TaIrSi (space group F-43m, no. 216) by r2SCANh → total spin moment 0.00 μB/formula unit
Li₁₀Hg₂O₇ (space group Fmm2, no. 42) by r²SCAN → total spin moment 0.00 μB/formula unit
FeRhO₃ (space group R3c, no. 161) by r2SCAN+U → total magnetic moment per formula unit 0.00 μ_B
Ba3GeO5 (space group I4/mcm) by GGA-PBE → net moment per formula unit 0.00 μB
Cu3Si (space group P63/mmc) by r²SCAN → magnetic moment 0.00 μB per formula unit
MnPd₃ (space group R-3m, no. 166) by r2SCAN+rVV10 (remark: another spin order may be lower) → net moment per formula unit 4.83 μB
Ti₂B₂N (space group R-3m, no. 166) by r²SCAN → magnetic moment per formula unit 0.00 μB
Na₂Cd₁₂Se₂S₁₃ (space group P1, no. 1) by r2SCAN+rVV10 → total magnetic moment 0.00 μB/formula unit
BaMn3FeF11 (space group C2) by r²SCAN → magnetic moment 0.00 μB per formula unit
cupric selenite (space group P-1, no. 2) by r²SCAN → total magnetic moment per formula unit 0.00 μ_B
Tl2NpBr6 (space group P-31m) by r2SCAN+rVV10 → magnetic moment per formula unit 3.00 μB
LaIr₃O₆ (space group C2/m, no. 12) by r²SCAN → magnetic moment 0.00 μB/formula unit
Ga₂ZrTe₄ (space group R3m, no. 160) by rev-vdW-DF2 → total magnetic moment per formula unit 0.00 μ_B
Ba₂FeZrO₆ (space group Fm-3m, no. 225) by r2SCAN+U → total magnetic moment 0.00 μB per formula unit
δ-zinc(II) chloride by r²SCAN → total magnetic moment 0.00 μB per formula unit
BaIrSi (space group Cmce, no. 64) by r²SCAN → magnetic moment 0.00 μB/formula unit
RbFeO2 (space group Pbca) by r2SCAN+U → total spin moment 0.00 μB/formula unit
ZrRu₃O₈ (space group Immm, no. 71) by r²SCAN (remark: the magnetic order is undecided) → net moment 1.97 μB/formula unit
VO₂(ClO₂) (space group Cmc2₁, no. 36) by r2SCAN+rVV10 → magnetic moment per formula unit 0.00 μB
magnesium manganese(III) oxide (space group R3m, no. 160) by GGA-PBEsol (remark: not the ground state) → net magnetic moment 6.03 μB/formula unit
CaAlIO₆ (space group P312, no. 149) by r²SCAN → magnetic moment per formula unit 0.00 μB
TiGa₂Si (space group I4/mmm, no. 139) by r²SCAN → magnetic moment per formula unit 0.00 μB
NiPt (space group P-6m2) by r²SCAN → net moment 1.14 μB/formula unit
elpasolite-type Cs₂KAgF₆ by r2SCAN+rVV10 → net magnetic moment 0.00 μB per formula unit